First-principles data

Calculations on monoclinic In4SnO8 (indium tin oxide) (space group No. 12) with PBEsol yield a conventional cell volume of 372.2 Å³ and a number of atoms in the cell of 26.

Calculations on orthorhombic Cu4PdO5 (copper palladium oxide) (space group No. 66) with HSE06 yield a conventional cell volume (40 atoms) of 445.6 Å³.

Calculations on rutile-type WO2 with SCAN yield a conventional cell volume (Z = 2) of 65.46 Å³ and a volume per atom of 10.91 Å³.

With r2SCAN+rVV10, we obtain for orthorhombic CsTiCl5 (cesium titanium chloride) (space group No. 44) a conventional cell volume (14 atoms) of 515.2 Å³ and a volume per atom of 36.80 Å³.

With PBEsol, we obtain for hexagonal ZrN (zirconium nitride) (space group No. 187) a conventional cell volume (Z = 1) of 24.17 Å³.

With r2SCAN+D3(BJ), we obtain for tetragonal CaHI (space group No. 129) a conventional cell volume of 140.6 Å³ and a number of formula units Z of 2.

With PBEsol+D3, we obtain for BaCaCd4As4 (space group Cmmm) a conventional cell volume of 474.2 Å³ and a number of atoms in the cell of 20.

Calculations on tetragonal CsRbCa2P2 (cesium rubidium calcium phosphide) (space group No. 99) with PET-MAD-S 1.6 (machine-learned potential) yield a conventional cell volume of 203.2 Å³ and a number of formula units Z of 1.

Calculations on monoclinic NaAuSnSe2 (sodium gold tin selenide) (space group No. 13) with MACE-MPA-0 (machine-learned potential) yield a conventional cell volume (Z = 2) of 282.9 Å³ and a volume per atom of 28.29 Å³.

With r2SCAN, we obtain for tetragonal Dy5Ni2Sb (dysprosium nickel antimonide) (space group No. 140) a conventional cell volume of 766.1 Å³, a number of atoms in the cell of 32 and a volume per atom of 23.94 Å³.

With MACE-MPA-0 (machine-learned potential), we obtain for Ba4ZrRu3O12 (space group R-3m) a conventional cell volume (hexagonal axes, 60 atoms) of 879.6 Å³.

Calculations on cubic CoGa intermetallic (space group No. 198) with PBEsol yield a conventional cell volume (8 atoms) of 95.44 Å³.